{"formula": "Al1 Ir1 O6 Y1", "sg": "#163", "case": "600 K", "xc": "DFT-r2SCAN", "heat-carrier mean free path (median) [nm]": 17, "median speed of heat-carrying phonons [km/s]": 3.1, "κ-weighted median phonon relaxation time [ps]": 5.1}
{"formula": "BaTa2Se2S4", "sg": "Cm", "case": "at 0.5 GPa", "xc": "DFT-PBEsol", "theoretical minimum direct energy gap [eV]": 0.938}
{"formula": "La6 Mg23 Ru1", "sg": "#225", "xc": "DFT-r2SCAN", "bulk modulus K [GPa]": 40}
{"formula": "C1 Cl2 Co2 O3", "sg": "#11", "xc": "r²SCAN+U+rVV10 shifted to the HSE06 gap", "RI (long-wavelength limit)": 1.84, "high-frequency dielectric constant": 3.40, "refractive index at 589 nm": 1.88, "birefringence in the long-wavelength limit": 0.049, "Δn(589 nm)": 0.054, "constringence": 28}
{"formula": "barium metatantalate", "sg": "#162", "xc": "DFT-r2SCAN", "Pugh ratio (K/G)": 2.47, "longitudinal wave velocity [km/s]": 4.61, "transverse wave speed cT [km/s]": 2.37, "vm [km/s]": 2.65, "θ_Debye [K]": 315, "minimum lattice contribution to the thermal conductivity [W/(m K)]": 0.83}
{"formula": "B6 Nb2 Ta1", "sg": "#191", "xc": "DFT-r2SCAN", "worst-axis ρ0λ [×10⁻¹⁶ Ω m²]": 7.31}
{"formula": "Sr2B5O9(OH)·H2O", "sg": "#1", "xc": "DFT-r2SCAN", "high-frequency dielectric constant": 2.64, "ionic dielectric constant": 4.91, "real part of the refractive index": 1.62, "birefringence Δn": 0.032, "reflectivity below the band gap": 0.056, "high-frequency polarizability α∞ [Å³ per formula unit]": 17.7}
{"formula": "Cr1 F6 Ga1 In1", "sg": "#5", "xc": "DFT-HSE06", "theoretical direct band gap [eV]": 3.73}
{"formula": "C16H18Cu3N2O18P4", "sg": "#2", "xc": "r²SCAN+rVV10", "exfoliation energy (E_exf) [meV/Å²]": 27.0, "exfoliation energy [meV per atom]": 37, "ionisation energy I of the free-standing layer [eV]": 5.49, "electron affinity EEA of the free-standing monolayer [eV]": 3.87, "vertical distance between the top and bottom atoms of a layer [Å]": 8.82}
{"formula": "Ac2 Bi1 Rb3 S6", "sg": "#12", "case": "substitutional Ni impurity at the Bi site", "xc": "DD-RSH-CAM", "(2−/1−) double acceptor level above the valence band [eV]": 3.87, "(2−/1−) double acceptor level below the conduction band [eV]": 0.46}
{"formula": "C3 Ge1 Si1", "sg": "#44", "case": "at 2.5 gigapascals", "xc": "DFT-r2SCAN", "a [Å]": 2.791, "b lattice parameter [Å]": 16.10, "c-axis length [Å]": 4.380, "mass density [g/cc]": 4.613, "nearest-neighbor distance averaged over all atoms [Å]": 1.731, "distance from silicon to the closest atom in its first coordination shell [Å]": 1.836}
{"formula": "Cd1 Cu2 Sn1 Te4", "sg": "#121", "xc": "r²SCANh", "average volume per atom [Å3/atom]": 30.1}